First-principles data

Task: estimate the PET-MAD-S 1.6 (machine-learned potential) result for RbNaSn2Cl6 (space group R3).
Answer: conventional cell volume (hexagonal axes) 983.4 Å³, number of atoms in the cell 30 and volume per atom 32.78 Å³

Q: What does r2SCAN+U give for CaLuCuFeO5 (space group Pmmm)?
A: The conventional cell volume is 106.2 Å³ and the number of formula units Z is 1.

Task: estimate the DFT-PBEsol result for In2Ga2AlAs5 (space group Cm).
Answer: conventional cell volume 496.3 Å³ and number of atoms in the cell 20

Task: estimate the DFT-PBEsol result for Cs3FI2 (space group P-3m1).
Answer: volume of the unit cell 260.8 Å³, number of atoms in the cell 6 and volume per atom 43.47 Å³

Q: What does SevenNet-0 (machine-learned potential) give for Mg3SSeTe (space group P3m1)?
A: The conventional cell volume is 167.4 Å³ and the number of atoms in the cell is 6.

Task: estimate the DFT-r2SCAN result for TlBa2BiO6 (space group R-3).
Answer: cell volume (hexagonal axes) 476.1 Å³ and number of atoms in the cell 30

Q: What does DFT-r2SCAN give for Pt5SnP (space group P4/mmm)?
A: The volume of the unit cell (Z = 1) is 111.2 Å³.

Task: estimate the DFT-PBEsol result for WS3 (space group P-421m).
Answer: volume of the unit cell (Z = 4) 400.5 Å³

Task: estimate the PET-OMAD-S+D3(BJ) (machine-learned potential) result for SnSSe (space group C2/m).
Answer: conventional cell volume (12 atoms) 269.1 Å³ and volume per atom 22.43 Å³

Q: What does MS2 give for IrPdCuGa (space group F-43m)?
A: The cell volume V is 212.9 Å³ and the number of atoms in the cell is 16.

Task: estimate the DFT-PBEsol result for Pb2TeS (space group P4/mmm).
Answer: volume of the unit cell 119.8 Å³, number of formula units Z 1 and volume per atom 29.95 Å³

Task: estimate the DFT-PBE result for Ta2Os5SiB (space group Pmc21).
Answer: unit-cell volume 251.8 Å³ and number of atoms in the cell 18

Q: What does DFT-r2SCAN give for Mg7Be15In2Te24 (space group P1)?
A: The unit cell volume (Z = 1) is 1283 Å³ and the volume per atom is 26.72 Å³.

Q: What does DFT-r2SCAN give for half-Heusler TaFeSb?
A: The volume of the conventional unit cell is 207.1 Å³, the number of atoms in the cell is 12 and the volume per atom is 17.26 Å³.

Task: estimate the SevenNet-l3i5 (machine-learned potential) result for B2 MnZn (space group Pm-3m).
Answer: unit-cell volume (2 atoms) 27.02 Å³ and volume per atom 13.51 Å³

Q: What does DFT-r2SCAN give for CaThGe3 (space group P-4m2)?
A: The cell volume V is 237.9 Å³, the number of formula units Z is 2 and the volume per atom is 23.79 Å³.

Task: estimate the PET-OMat-S (machine-learned potential) result for Pt2LiAg3H4 (space group C2).
Answer: cell volume V (20 atoms) 235.0 Å³ and volume per atom 11.75 Å³

Task: estimate the DFT-r2SCAN result for CsK3GaI5 (space group P1).
Answer: unit cell volume (Z = 1) 464.3 Å³

Task: estimate the DFT-HSE06 result for Zn2In3GaO8 (space group R-3m).
Answer: unit cell volume (hexagonal axes) 508.6 Å³ and number of atoms in the cell 42

Task: estimate the DFT-PBEsol result for Sr4MgZnSb4 (space group Cm).
Answer: volume of the unit cell 643.0 Å³, number of atoms in the cell 20 and volume per atom 32.15 Å³

Q: What does DFT-PBE give for ZrBr (space group R3m)?
A: The volume of the unit cell (hexagonal axes) is 502.6 Å³ and the number of atoms in the cell is 18.

Q: What does DFT-r2SCAN give for Sr2ZnI6 (space group C2/m)?
A: The cell volume (Z = 4) is 1606 Å³.

Q: What does DFT-PBEsol give for ZnSnBi2 (space group R3m)?
A: The volume of the unit cell (hexagonal axes, Z = 3) is 405.1 Å³.

Task: estimate the SCAN+rVV10 result for Pd2SO (space group Fmmm).
Answer: conventional cell volume 485.9 Å³ and number of formula units Z 8